First-principles data

Formula	Symmetry	Case	measured	Method	Remark	Theoretical band gap [eV]
Cd2Zn2Se3Te	Cm, no. 8	-	-	hybrid DFT (HSE06)	-	1.7
Na2Ni(AsO4)(CO3)	P2_1/m, no. 11	-	-	r2SCAN+U	-	0.3
LiCd4As3	R-3m, no. 166	-	-	hybrid DFT (HSE06)	-	0.2
SrIn2P2	P63/mmc	-	-	r2SCAN+SOC	-	0.7
TaCo2NiSi5	-	(11-20) film, about 8 Å thick (on the ordered crystal's own axes), with Ir for the outermost Co	-	DFT (r2SCAN)	-	0.0
W2SSe2Te	P3m1, no. 156	+0.8% biaxial strain in the (0001) plane	-	GW (G0W0@r2SCAN)	-	1.0
Y6C2O2N	C2/m	-	-	hybrid DFT (HSE06)	-	0.0
antimony thiophosphate (SbPS4)	P2_1/m, no. 11	-	-	hybrid DFT (HSE06)	-	2.0
BaAgO4	P-1	-	-	DFT-PBEsol	doubtful: it relaxed to a cell whose proportions differ from the given one's by over 8%	0.8
TiMo2	Cmme, no. 67	-	-	hybrid DFT (HSE06)	-	0.0
In4GaSb5	I-4, no. 82	-	Ga0.2In0.8Sb (alloy, F-43m): band gap 0.23 eV (polycrystal, 300 K, electrical and optical)	r2SCAN0	-	1.3
orthorhombic lead(II) oxide	-	+2.4% biaxial strain in the (100) plane	unstrained PbO (orthorhombic, Pbcm): band gap 2.7 eV (indirect)	hybrid DFT (HSE06)	-	3.0
LaNi5Si3	Cmcm, no. 63	-	-	DFT (r2SCAN)	-	0.0
C7H6As2	P2_1, no. 4	on the lattice of C7H6P2	-	HSE06+D3	-	2.5
C20H13ClO2S	P-1, no. 2	-	-	hybrid DFT (HSE06)	-	3.4
Li2MgCdBi2	P-4m2	-	-	WC	-	0.0